DFT results

Gd7Rh3 (space group P6_3mc), 155Gd Mössbauer spectrum by r2SCAN -> ⟨δ⟩ relative to the SmPd3 source 0.03 mm/s